DFT results

According to r2SCAN+rVV10, Rb2Tl2SnCl6 (space group C2/m) has a cell volume V (Z = 2) of 749.5 Å³.

According to DFT-PBEsol, Lu₃ScO₆ (space group R-3) has a cell volume V (hexagonal axes, Z = 6) of 792.0 Å³ and a volume per atom of 13.20 Å³.

According to DFT-HSE06, LiZrPd₂ (space group P6₃/mmc) has a cell volume V (Z = 2) of 132.5 Å³ and a volume per atom of 16.56 Å³.

At the DFT-r2SCAN level, CsKH₂ (space group R3m) shows a cell volume V (hexagonal axes, 12 atoms) of 322.6 Å³.

According to PBEsol+U, Pb₂FeNbO₆ (space group P4/mmm) has a cell volume V of 126.6 Å³ and a number of formula units Z of 1.

At the PET-OMat-S (machine-learned potential) level, Li₄AgCl₅ (space group R3m) shows a cell volume V (hexagonal axes, 30 atoms) of 665.6 Å³.

At the DFT-HSE06 level, Ag₁₀Zn₂AsP (space group I4/mmm) shows a cell volume V of 512.5 Å³, a number of formula units Z of 2 and a volume per atom of 18.30 Å³.

At the r2SCAN+rVV10 level, wurtz-stannite Li₂CdSnS₄ shows a cell volume V of 359.2 Å³ and a number of formula units Z of 2.

At the SevenNet-l3i5 (machine-learned potential) level, RuPdNi₂Si₄ (space group Pm) (remark: doubtful: it relaxed to a cell whose proportions differ from the given one's by over 8%) shows a cell volume V (Z = 1) of 106.7 Å³.

According to rigid-ion Morse (force field), cubic calcium stannate has a cell volume V of 64.70 Å³ and a number of formula units Z of 1.

At the revTPSS level, BaLa2In2S7 (space group Pbam) shows a cell volume V of 587.5 Å³ and a number of formula units Z of 2.

At the SevenNet-0 (machine-learned potential) level, Ti₂AlN (space group R-3m) shows a cell volume V (hexagonal axes, Z = 3) of 159.8 Å³.

According to SevenNet-0 (machine-learned potential), rutile TaO2 (space group P42/mnm) has a cell volume V (Z = 2) of 71.85 Å³ and a volume per atom of 11.98 Å³.

According to DFT-r2SCAN, WV₂C (space group Cmcm) has a cell volume V of 180.9 Å³ and a number of formula units Z of 4.

According to PBEsol+D3(BJ), Bi3SbTe6 (space group Cm) has a cell volume V of 639.3 Å³ and a number of atoms in the cell of 20.

At the DFT-r2SCAN level, CsNaPdO₂ (space group C2/m) shows a cell volume V of 387.2 Å³ and a number of formula units Z of 4.

At the GAM level, Ge₇Se₆Te (space group C2/m) shows a cell volume V (Z = 2) of 772.9 Å³ and a volume per atom of 27.60 Å³.

According to r2SCAN+rVV10, Mg₃PoSe₂ (space group Cmc2₁) has a cell volume V of 700.1 Å³ and a number of formula units Z of 4.

According to r2SCAN+SOC, Ti₂VPt (space group P4/mmm) has a cell volume V of 60.54 Å³ and a number of atoms in the cell of 4.

At the DFT-PBE level, wurtzite SiGe shows a cell volume V of 88.41 Å³ and a number of formula units Z of 2.

According to DFT-HSE06, iron orthogermanate (Fe₂GeO₄) (space group Fd-3m) has a cell volume V (Z = 8) of 597.0 Å³.

At the DFT-r2SCAN level, CaZn₅As₄ (space group P-3m1) shows a cell volume V of 195.8 Å³, a number of formula units Z of 1 and a volume per atom of 19.58 Å³.

At the DFT-r2SCAN level, HfSnTeSSe₂ (space group P1) shows a cell volume V (6 atoms) of 203.2 Å³.

According to DFT-PBEsol, TiAl₂N₃ (space group Pmmn) has a cell volume V (Z = 2) of 103.9 Å³ and a volume per atom of 8.662 Å³.

According to DFT-PBEsol, SnSiS₂Se₂ (space group C2) has a cell volume V of 317.0 Å³, a number of atoms in the cell of 12 and a volume per atom of 26.42 Å³.

According to r2SCAN+U, Nb₅Cu₄Pb₅ (space group Cmmm) has a cell volume V (Z = 2) of 571.2 Å³.

According to DFT-r2SCAN, Ta₂I (space group C2/m) has a cell volume V (Z = 2) of 128.4 Å³.

According to DFT-r2SCAN, K₂LiGdH₆ (space group Fm-3m) has a cell volume V of 636.0 Å³ and a number of atoms in the cell of 40.

According to DFT-PBEsol, Fe₂Co₃Al (space group P-3m1) has a cell volume V of 66.72 Å³ and a number of formula units Z of 1.

According to DFT-r2SCAN, TiMo₃N₄ (space group P-6m2) has a cell volume V (8 atoms) of 79.53 Å³.

According to DFT-r2SCAN, La4Zn5P (space group P2/m) has a cell volume V of 1965 Å³ and a number of atoms in the cell of 80.

According to MACE-MPA-0 (machine-learned potential), BaMgSeSO8 (space group R3) has a cell volume V (hexagonal axes) of 499.3 Å³, a number of atoms in the cell of 36 and a volume per atom of 13.87 Å³.